First-principles data

* intermetallic Ca2IrBe [#164], (10-10) surface plane: r2SCAN meta-GGA work function 2.38 eV
* zirconium nitride ZrN [#194], (10-10) surface plane, 8.2 Å thin film: GGA-PBEsol work function 4.01 eV; vs lab value: ZrN (Fm-3m): work function = 3.9 eV
* β-Ni3Sb [#225], (110) surface plane, spin polarization neglected: r2SCAN+rVV10 work function 4.78 eV
* intermetallic MgAg2 [#71], (001) surface plane, 8.8 Å thin film: DFT-LDA work function 4.52 eV
* hexagonal MgB2, (0001) surface plane: GGA-PBE work function 3.57 eV
* barium palladium hydride Ba5Pd3H2 [#12], (010) surface plane: r2SCAN meta-GGA work function 2.23 eV
* Cu2ScN2Cl [#187], (11-20) surface plane, 6.3 Å thin film: GGA-PBEsol work function 4.67 eV
* Ag11Sb [P-3m1], (20-21) surface: r2SCAN meta-GGA work function 4.50 eV
* intermetallic ReRh [#51], (011) surface plane: r2SCAN meta-GGA work function 4.84 eV
* ordered Hf0.5Zr0.5SeTe, two-dimensional structure: rSCAN work function 4.94 eV
* hexagonal NiSb, (11-20) surface plane, 7.8 Å thin film: GGA-PBEsol work function 4.75 eV
* CrB-type VB, (010) surface plane: GGA-PBE work function 3.82 eV
* rock-salt HfN [#225], (001) surface plane, 9.1 Å thin film: RPBE work function 1.58 eV; vs lab value: HfN (Fm-3m): work function = 3.7 eV
* MnP-type PdSi, (010) surface plane, 6.9 Å thin film: r2SCAN meta-GGA work function 4.69 eV
* ThPSe [#129], (001) surface plane: r2SCAN+rVV10 work function 4.25 eV
* fcc Rh, (001) surface plane, 5.7 Å thin film: GGA-PBE work function 4.94 eV; vs lab value: Rh (Fm-3m): work function = 5 eV